Calculated properties

Compound & Space group & Method & Heat of formation [eV per atom] \\
\hline
Ag3SnCl7 & Cm & r2SCAN+rVV10 & -0.9 \\
tetragonal Ti$_2$MoCo intermetallic & P4/mmm, no. 123 & r²SCAN & -0.2 \\